DFT results

At the r2SCAN+rVV10 with HSE06 band edges level, Ba$_{2}$CaAl$_{2}$As$_{4}$ [C2/m] (remark: only lower bounds) shows a p-type doping limit above the VBM of -0.76 eV and an n-type doping limit (E$_{CBM}$ − E$_{F}$) of -0.58 eV.
According to rVV10, ReW$_{3}$S$_{4}$Se$_{4}$ [Imm2] has a density of states N(E) averaged over approximately E$_{F}$ ± 0.4 eV of 0.216 states/eV per atom.
At the DFT-r2SCAN level, Ni$_{2}$SnGe [Pbcm] shows a volume per atom of 15 Å³ per atom.
At the HSE06+BSE level, sodium aurate [Cmcm] shows a binding energy of the lowest Q = 0 exciton of 1.658 eV.
At the r2SCAN shifted to the HSE06 gap level, SrCuNpO$_{5}$ [P$\bar{1}$] shows a n$_{∞}$ of 2.05, an electronic dielectric constant of 4.21, an index of refraction at 589 nm of 2.13, a birefringence Δn at long wavelengths of 0.193, an optical birefringence at 589 nm of 0.247 and an Abbe value of 17.
According to DFT-HSE06, NiMnO$_{2}$(OH) [Cmc2$_{1}$] has an electronic dielectric constant of 4.39, an optical index n of 2.09, a n$_{max}$ − n$_{min}$ of 0.271, a below-gap reflectance of 0.125 and an electronic contribution to the polarizability of 7.01 Å³ per formula unit.
According to DFT-r2SCAN, BiPaO$_{4}$ [I4$_{1}$/amd] has an electron eff. mass (ab plane) of 3.9 m_e and an electron effective mass along [001] of 4.7 m_e.
According to r2SCAN+D3(BJ), ZrSnS2Te2 [P3m1] has a density of states N(E) averaged over approximately E$_{F}$ ± 0.2 eV of 0.162 states/eV per atom, a G$_{VRH}$ of 15.74 GPa, a Young's modulus E in the Hill approximation of 40.28 GPa, a c$_{11}$ of 87.30 GPa, a c$_{12}$ of 33.30 GPa and a c$_{13}$ of 15.06 GPa.